First-principles data

When CuNa2AsS4 (C2) is calculated with r²SCAN, the unit-cell volume (Z = 2) is 352.2 Å³.
When CaSn2S3 (I4/mmm) is calculated with GGA-PBEsol, the unit-cell volume is 281.0 Å³, the number of atoms in the cell is 12 and the volume per atom is 23.41 Å³.
When Sc3Cu2Zn (P4/mmm) is calculated with rMS-RPBEl, the unit-cell volume is 107.4 Å³, the number of formula units Z is 1 and the volume per atom is 17.91 Å³.
When TlAlS2 (thallium aluminum sulfide) (I-42d) is calculated with r²SCAN, the unit-cell volume is 403.0 Å³ and the number of formula units Z is 4.
When InScO3 (indium scandium oxide) (C2/m) is calculated with MACE-MPA-0 (machine-learned potential), the unit-cell volume is 260.7 Å³ and the number of formula units Z is 4.
When intermetallic Hf3Zr4Zn (P-6m2) is calculated with r²SCAN, the unit-cell volume (Z = 1) is 175.4 Å³.
When Tl2TeBr6 (P4/mnc) is calculated with HSEsol, the unit-cell volume is 583.4 Å³ and the number of formula units Z is 2.
When W2C (tungsten carbide) (P-31m) is calculated with TM, the unit-cell volume is 111.8 Å³ and the number of formula units Z is 3.
We ran r2SCAN+D3(BJ) on intermetallic YRu (P6_3/mmc) and found that its unit-cell volume (Z = 2) is 90.56 Å³ and its volume per atom is 22.64 Å³.
When TaRuP2 (tantalum ruthenium phosphide) (Pmm2) is calculated with GGA-PBEsol, the unit-cell volume (4 atoms) is 56.73 Å³.
When TaCr4Al3 (P4/mmm) is calculated with GGA-PBEsol, the unit-cell volume (8 atoms) is 110.9 Å³.
We ran GFN1-xTB (tight binding) on SnSi11 (P3m1) and found that its unit-cell volume is 272.3 Å³, its number of atoms in the cell is 12 and its volume per atom is 22.69 Å³.
When Cs3NiCl5 (cesium nickel chloride) (Cmcm) is calculated with r2SCAN+U, the unit-cell volume is 1147 Å³ and the number of formula units Z is 4.
When Fe3AlSi2 (iron aluminum silicide) (P4/mmm) is calculated with r²SCAN, the unit-cell volume is 63.24 Å³, the number of formula units Z is 1 and the volume per atom is 10.54 Å³.
When NaSrP (F-43m) is calculated with r²SCAN, the unit-cell volume is 348.2 Å³ and the number of formula units Z is 4.
When Bi2MgCd2Br12 (P-31m) is calculated with r²SCAN, the unit-cell volume is 561.3 Å³ and the number of formula units Z is 1.
When GaAlO3 (gallium aluminum oxide) (R32) is calculated with WC, the unit-cell volume (hexagonal axes, Z = 6) is 279.3 Å³.
We ran r²SCAN on BiZr3F15 (bismuth zirconium fluoride) (R3m) and found that its unit-cell volume (hexagonal axes) is 803.7 Å³ and its number of formula units Z is 3.
When CoNi4Si10 (cobalt nickel silicide) (R-3m) is calculated with LAK, the unit-cell volume (hexagonal axes) is 587.7 Å³ and the number of formula units Z is 3.
When Ti4B2N (P2_1) is calculated with r²SCAN, the unit-cell volume is 316.7 Å³, the number of atoms in the cell is 28 and the volume per atom is 11.31 Å³.
When VBiSb14Te24 (Cm) is calculated with r2SCAN+rVV10, the unit-cell volume (80 atoms) is 2598 Å³.
We ran PET-OMat-S+D3(BJ) (machine-learned potential) on LiMgN (lithium magnesium nitride) (P4_2/mmc) and found that its unit-cell volume (6 atoms) is 60.37 Å³.
When La2Ni2Br (lanthanum nickel bromide) (Ama2) is calculated with GGA-PBEsol, the unit-cell volume (20 atoms) is 472.8 Å³ and the volume per atom is 23.64 Å³.
We ran PET-OMat-S (machine-learned potential) on Na5Cd2As3 (sodium cadmium arsenide) (I4/mmm) and found that its unit-cell volume is 488.2 Å³, its number of atoms in the cell is 20 and its volume per atom is 24.41 Å³.
When Sc2WN4 (scandium tungsten nitride) (Pmma) is calculated with r²SCAN, the unit-cell volume is 177.8 Å³ and the number of atoms in the cell is 14.
When Al3SbSe4 (P2_1/m) is calculated with r2SCAN+rVV10, the unit-cell volume (16 atoms) is 428.2 Å³.
We ran r2SCAN0 on TiPdGe (titanium palladium germanide) (F-43m) and found that its unit-cell volume is 202.8 Å³ and its number of formula units Z is 4.
When CdLiFrTeSe (C222_1) is calculated with GGA-PBEsol, the unit-cell volume (Z = 4) is 618.5 Å³.
We ran r²SCAN on AgAu6Sc7O14 (silver gold scandium oxide) (R-3) and found that its unit-cell volume (hexagonal axes) is 1158 Å³ and its number of atoms in the cell is 84.
We ran rVV10 on C49 ZrSi2 and found that its unit-cell volume is 205.3 Å³, its number of formula units Z is 4 and its volume per atom is 17.11 Å³.
We ran r²SCAN on Si19C20 (P31m) and found that its unit-cell volume is 796.4 Å³, its number of formula units Z is 2 and its volume per atom is 10.21 Å³.
When Bi6Se4S2Te3 (Cm) is calculated with r2SCAN+D3(BJ), the unit-cell volume is 907.1 Å³ and the number of atoms in the cell is 30.